Simulation summary

With DFT (r2SCAN), we obtain for Al8 Mg1 Pd6 (space group R$\bar{3}$, No. 148) a colour CIELAB (L*) of 76, a colour CIELAB (a*) of -5, a colour CIELAB (b*) of 10 and a colour CIELAB (C*) of 11.

With DFT (r2SCAN), we obtain for Ag1 Au3 Ba2 Ge4 (space group P$\bar{4}$m2, No. 115) a colour CIELAB (L*) of 74, a colour CIELAB (a*) of 7, a colour CIELAB (b*) of 5 and a colour CIELAB (C*) of 9.

With DFT (r2SCAN), we obtain for C1 Nb3 Sb1 (space group Cmcm, No. 63) a colour CIELAB (L*) of 77, a colour CIELAB (a*) of -1, a colour CIELAB (b*) of 1 and a colour CIELAB (C*) of 1.

Calculations on Ba1 Ir1 (space group P6$_{3}$/mmc, No. 194) with r2SCAN+rVV10 yield a colour CIELAB (L*) of 67, a colour CIELAB (a*) of 0.00, a colour CIELAB (b*) of -1 and a colour CIELAB (C*) of 1.